DFT results

When InSn₃ (I4/mmm) is calculated with r2SCAN, the unit cell volume is 216.4 Å³ and the number of atoms in the cell is 8.
We ran r2SCAN+SOC on ordered Ba₀.₅Sr₀.₅PdAl₂ (Amm2) and found that its unit cell volume (16 atoms) is 378.0 Å³ and its volume per atom is 23.63 Å³.
We ran r2SCAN+U on NiVCl₆ (R3) and found that its unit cell volume (hexagonal axes) is 573.8 Å³ and its number of atoms in the cell is 24.
When Ti₄IrCu (P4/mmm) is calculated with r2SCAN+SOC, the unit cell volume (Z = 1) is 92.06 Å³.
When ScAu₅ (C2/m) is calculated with r2SCAN, the unit cell volume (12 atoms) is 214.4 Å³.
When PbGe₃SSe₃ (Cm) is calculated with LDA, the unit cell volume (16 atoms) is 356.9 Å³.
When Bi2AsSe (R-3m) is calculated with r2SCAN+rVV10, the unit cell volume (hexagonal axes) is 325.9 Å³ and the number of formula units Z is 3.
We ran r2SCAN on SrLaPt₂Sb₂ (P3̄m1) and found that its unit cell volume is 158.8 Å³, its number of formula units Z is 1 and its volume per atom is 26.47 Å³.
When fcc aluminum is calculated with SevenNet-l3i5 (machine-learned potential), the unit cell volume is 65.88 Å³, the number of atoms in the cell is 4 and the volume per atom is 16.47 Å³.
When PtAl (P4/mmm) is calculated with EAM (force field) (remark: doubtful: it relaxed to a cell whose proportions differ from the given one's by over 8%), the unit cell volume is 31.22 Å³ and the number of formula units Z is 1.
We ran MS1 on α-V2O5 (Pmmn) and found that its unit cell volume (14 atoms) is 181.6 Å³ and its volume per atom is 12.97 Å³.
We ran AM05 on In₂S₂Te (I4₁md) and found that its unit cell volume is 649.5 Å³ and its number of atoms in the cell is 20.
We ran r2SCAN+D3(BJ) on LiCd2GaTe4 (I-42m) and found that its unit cell volume (16 atoms) is 510.0 Å³.
When K₃RbHgP₂ (R3m) is calculated with PET-MAD-S 1.6 (machine-learned potential), the unit cell volume (hexagonal axes, Z = 3) is 770.5 Å³.
When LuAl₃C₃ (Pbca) is calculated with r2SCAN, the unit cell volume (56 atoms) is 677.6 Å³ and the volume per atom is 12.10 Å³.
We ran PET-MAD-S 1.6 (machine-learned potential) on MgCdPb2O6 (R3) and found that its unit cell volume (hexagonal axes) is 392.6 Å³ and its number of formula units Z is 3.
We ran HSE06 on LaIrFeB₂ (I4̄m2) and found that its unit cell volume (Z = 2) is 147.3 Å³.
When Ba2NiIn (Cm) is calculated with r2SCAN+rVV10, the unit cell volume is 311.2 Å³ and the number of atoms in the cell is 8.
We ran rev-vdW-DF2 on ordered CoCl₀.₅I₂.₅ (Amm2) and found that its unit cell volume is 481.3 Å³ and its number of atoms in the cell is 16.
We ran r2SCAN on Re₃RuC₂ (Pmn2₁) and found that its unit cell volume is 136.7 Å³ and its number of atoms in the cell is 12.
We ran MACE-MPA-0 (machine-learned potential) on InOH (Fddd) and found that its unit cell volume is 598.3 Å³, its number of formula units Z is 16 and its volume per atom is 12.46 Å³.
When rock salt zinc telluride is calculated with PBE, the unit cell volume is 190.7 Å³ and the number of atoms in the cell is 8.
When In2TeSe (P-6m2) is calculated with rev-vdW-DF2, the unit cell volume is 262.7 Å³ and the number of atoms in the cell is 8.
We ran r2SCAN+D3(BJ) on MgGeO3 (P4mm) and found that its unit cell volume (5 atoms) is 55.38 Å³.
We ran r2SCAN+rVV10 on Hg3SO4 (P2/c) and found that its unit cell volume is 295.0 Å³ and its number of formula units Z is 2.
When ordered PtGe₀.₅Sn₀.₅ (Pmmn) is calculated with PET-OMat-S (machine-learned potential), the unit cell volume is 153.7 Å³ and the number of atoms in the cell is 8.
When lanthanum (P6/mmm) is calculated with r2SCAN, the unit cell volume (3 atoms) is 111.8 Å³.
When Co₃Ni (P6̄m2) is calculated with HSE06, the unit cell volume is 45.41 Å³ and the number of formula units Z is 1.
When magnesium indium telluride (I4̄2m) is calculated with HSE06, the unit cell volume (14 atoms) is 503.0 Å³ and the volume per atom is 35.93 Å³.
We ran r2SCAN on Cu₅Hg₂Al (Fmmm) and found that its unit cell volume is 452.1 Å³ and its number of atoms in the cell is 32.
We ran PBEsol on TlHSiF₆ (P1) (remark: doubtful) and found that its unit cell volume (Z = 1) is 147.5 Å³ and its volume per atom is 16.39 Å³.
When ordered Hf₀.₅Zr₀.₅SSe (Cm) is calculated with rev-vdW-DF2, the unit cell volume is 283.0 Å³ and the number of atoms in the cell is 12.